Simulation summary

GGA-PBEsol run on Zr2S3 [R-3], V_Zr^0 defect (site 1 of 3), calculated in a cell of 40 atoms finished: density of states within about 0.4 eV of the Fermi energy = 0.402 states/eV per atom
r2SCAN+rVV10 shifted to the HSE06 gap run on RbSrVS4 [P21/m] finished: calculated absorption threshold measured from the band-gap energy = 0.31 eV, energy at which direct absorption first reaches 10 per micrometre = 2.81 eV, direct-transition absorption coefficient α(589 nm) = 0.00 per μm, ideal solar cell efficiency for a 0.5 μm thick absorber with direct absorption only = 8.0 %
r²SCAN run on Na3Cr2H9 [P-3m1] finished: m* of holes parallel to the (001) plane = 29 m0
r2SCAN+rVV10 run on C16H23NO8 [P1] finished: formation enthalpy = -0.33 eV per atom
HSE run on Hf4Zr3N8 [C2/m] finished: density of states within about 0.4 eV of the Fermi energy = 0.169 states/eV per atom
r2SCAN+SOC run on SiP (silicon monophosphide) [R-3m], valence-band holes (remark: The undoped crystal's own electrons and holes change the coefficient by 10 μV/K or more up to 10¹⁸ per cm³ at 600 K and up to 10¹⁹ at 900 K, and the second set's often at heavier doping and lower temperature too. Those values hang on the gap, and on giving electrons and holes the same relaxation time. r2SCAN usually makes a gap too narrow. HSE06 gives these bands a gap of 1.09 eV) finished: peak thermoelectric power factor per relaxation time at 300 K = 5.6 ×10¹⁰ W/(m K² s), peak thermoelectric power factor per relaxation time at 600 K = 14 ×10¹⁰ W/(m K² s), peak thermoelectric power factor per relaxation time at 900 K = 23 ×10¹⁰ W/(m K² s)
HSE run on RuGa2 [Fddd], at a pressure of 3 GPa finished: lowest q = 0 optical phonon frequency ν_opt (minus sign if imaginary) = 81.01 cm-1
HSE run on Y5RuCu4, film, in (110) orientation,, ca. 7 Å thick, outermost copper exchanged for silver finished: calculated band-gap energy = 0.00 eV
r2SCAN+rVV10 run on ThNi2 (10-10) on top of SrRuO3 (010) finished: work of separation = 5.88 J/m2, closest atomic contact across the interface = 2.21 angstrom, work function difference (film minus the substrate) = -1.68 eV
DFT-LDA run on K6OSeS [P3m1], 1 + 1 superlattice finished: directional harmonic mean hole mass ⟨1/mh*⟩⁻¹ = 1.196 m0, median energy of optical transitions = 5.278 eV
HSE run on Ba2ScIrO6 [Fm-3m] finished: calculated band-gap energy = 0.64 eV
r²SCAN run on Sc2Cu6Zn [P-3m1] finished: CIELAB lightness = 81, CIE 1976 a* coordinate = 4, CIE b* = 11, C*ab = 11
r²SCAN run on Rb2ThF7 [C2/c] finished: EFG Vzz (Rb) = 3.81 ×10²¹ V/m², η of the EFG at Rb = 0.47, magnitude of CQ(Rb) = 12.3 MHz, position of the highest-frequency peak in the rubidium NQR spectrum = 6.36 MHz, EFG Vzz (Th) = 40.9 ×10²¹ V/m², η of the EFG at Th = 0.82
r²SCAN run on Nb6VRu [I4/mmm], Mössbauer signal from 99Ru nuclei finished: δ(Ru) relative to metallic Ru = 0.12 mm/s, ruthenium nuclear quadrupole coupling e²Qq = -0.06 mm/s, EFG Vzz (Ru) = -0.74 ×10²¹ V/m², η of the EFG at Ru = 0.05
r²SCAN run on Sr5Ga9 [Cmcm] finished: avg. Bader charge (Sr) = 1.30 e, avg. Bader charge (Ga) = -0.72 e
r²SCAN run on BaCuAs2 [Fmm2] finished: EFG Vzz (Ba) = -4.74 ×10²¹ V/m², η of the EFG at Ba = 0.20, magnitude of CQ(Ba) = 27.0 MHz, position of the highest-frequency peak in the barium NQR spectrum = 13.6 MHz, EFG Vzz (Cu) = 0.87 ×10²¹ V/m², η of the EFG at Cu = 0.82
r²SCAN run on Ga2AlB2N5 [Imm2], +5.4% shear strain between [010] and [001] finished: absorption edge at α = 10 μm⁻¹ = 4.854 eV, R(589 nm) = 15.15 %, n(589 nm) = 2.275, Im(ñ) at 589 nm = 0.000, n(193 nm) = 2.791, Im(ñ) at 193 nm = 0.485
r2SCAN with HSE06 band edges run on Sr6Y2Al4O15 [C2], La_Sr defect, Wyckoff position 2b at (0, 0.94, 0.5), most favourable chemical potential limit for the defect (remark: further charges may be stable) finished: E_f(q = +1, EF = E_VBM) = -4.21 eV, E_f(q = -1, EF = E_VBM) = 7.04 eV
r²SCAN run on BaAu2Si2 [I4/mmm] finished: imaginary part of the interband dielectric function at 3 eV = 13, imaginary part of the interband dielectric function at 5 eV = 5.7
r²SCAN run on CaF2 [Fm-3m], La on Ca's site next to La on Ca's site (remark: the host may rearrange around La_Ca–La_Ca(-1); the host may rearrange around La_Ca(-1)) finished: binding energy Eb (La_Ca^-1 + La_Ca^0 → (La_Ca-La_Ca)^-1, positive means attraction) = 1.29 eV
r²SCAN run on Pt2Ag2Au3 [C2/m] finished: imaginary part of the interband dielectric function at 3 eV = 10, imaginary part of the interband dielectric function at 5 eV = 5.2
r²SCAN run on Sr6Cr9O2S22 [R-3], at 600 K (remark: metallic, and in good metals electrons carry most of the heat; the lattice part leaves out scattering by electrons, so may be too high) finished: κph = 0.67 W/(m·K), κ_lat without phonon-isotope scattering = 0.67 W/(m·K), lattice thermal conductivity at a grain size of 100 nm = 0.63 W/(m·K), lattice contribution to the thermal diffusivity = 0.35 mm²/s, constant-volume heat capacity = 1.94 MJ/(m³ K), anharmonic phonon linewidth as a percentage of phonon frequency (weighted by heat capacity) = 6.2
r²SCAN run on Ti5O (21-1) [C2/c] finished: surface energy per unit area = 2.29 J/m2
r2SCAN+rVV10 run on CsAlP2Se2S5 [C2] finished: average QTAIM atomic volume of Cs = 37.8 Å³, average QTAIM atomic volume of Al = 5.0 Å³, average QTAIM atomic volume of P = 11.6 Å³, average QTAIM atomic volume of Se = 34.9 Å³, average QTAIM atomic volume of S = 30.2 Å³